DFT results

We ran DFT-r2SCAN on tetragonal Pd1 Sc2 Zn1 (space group P4/mmm, #123) and found that its product of resistivity and electron mean free path along the least favourable axis is 12.7 ×10⁻¹⁶ Ω m².
We ran DFT-r2SCAN on tetragonal Fe2 Mo1 Ta3 (space group P4/mmm, #123) and found that its Ta-5d N(EF) per eV per Ta atom is 0.55, its Mo-4d N(EF) per eV per Mo atom is 0.50 and its Fe-3d N(EF) per eV per Fe atom is 0.59.
When rhombohedral Bi1 Ga1 Te2 (space group R-3m, #166) is calculated with r2SCAN+rVV10, the K0 is 39 GPa.
When Hf3Co2Li3 (space group P-62m) is calculated with SevenNet-0 (machine-learned potential) (remark: doubtful: it relaxed to a cell whose proportions differ from the given one's by over 8%), the formation enthalpy is -0.05 eV atom⁻¹.
When orthorhombic Ca2 Mn3 O9 Y1 (space group Pnma, #62) is calculated with r2SCAN+U, the shear modulus is 84 GPa and the Young's modulus E is 218 GPa.
We ran DFT-r2SCAN on TiNiPt2 (space group P4/mmm) and found that its imaginary part of the interband dielectric function at 0.5 eV is 15, its imaginary part of the interband dielectric function at 0.75 eV is 19, its imaginary part of the interband dielectric function at 1 eV is 39, its imaginary part of the interband dielectric function at 1.25 eV is 38, its imaginary part of the interband dielectric function at 1.5 eV is 36 and its imaginary part of the interband dielectric function at 2 eV is 42.
When triclinic CdC7H2O6·3H2O (space group P1, #1) is calculated with DFT-r2SCAN, the elastic constant C44 is 20.8 GPa, the elastic constant C55 is 15.9 GPa, the elastic constant C66 is 22.3 GPa, the elastic constant C14 is 2.1 GPa, the elastic constant C15 is 5.2 GPa and the elastic constant C16 is -23.1 GPa.
When trigonal Cu2 Mn1 O4 Sb1 (space group P-3m1, #164) is calculated with r2SCAN+U, the unscreened plasma energy of the conduction electrons is 1.41 eV, the minimum unscreened plasma energy over polarizations is 0.45 eV, the solar-weighted absorptance of an optically thick sample is 74 %, the visible light transmission (VLT) through a 10 nm film is 65 %, the hyperbolic spectral bandwidth Δ(ħω) is 0.00 eV and the interband ε2 averaged over 800–2500 nm is 4.4.